DFT results

| compound | symmetry | theory | result |
|---|---|---|---|
| YLuV$_2$Se$_8$ (yttrium lutetium vanadium selenide) | I-4 | GGA-PBEsol | cell volume 571.9 Å³; number of formula units Z 2 |
| Sr$_2$(CN$_2$)Cl$_2$ | C2/m | r²SCAN | volume of the unit cell (14 atoms) 296.8 Å³; volume per atom 21.20 Å³ |
| BaCa | Pm-3m | GGA-PBEsol | conventional cell volume 98.97 Å³; number of atoms in the cell 2 |
| YPu$_3$O$_8$ (yttrium plutonium oxide) | R-3m | r²SCAN | volume of the conventional unit cell (hexagonal axes, Z = 3) 463.0 Å³; volume per atom 12.86 Å³ |
| SnF$_2$ (stannous fluoride) | P4$_1$2$_1$2 | PET-OMat-S (machine-learned potential) | cell volume 232.8 Å³; number of formula units Z 4 |
| GeSb$_2$Se$_2$Te$_2$ | R-3m | LDA | cell volume V (hexagonal axes) 548.0 Å³; number of formula units Z 3 |
| CdHgBe$_4$S$_6$ (cadmium mercury beryllium sulfide) | P3m1 | r²SCAN | conventional cell volume 212.9 Å³; number of formula units Z 1; volume per atom 17.74 Å³ |
| TiW$_2$N$_3$ (titanium tungsten nitride) | I4/mmm | GGA-PBEsol | volume of the unit cell 118.2 Å³; number of atoms in the cell 12; volume per atom 9.846 Å³ |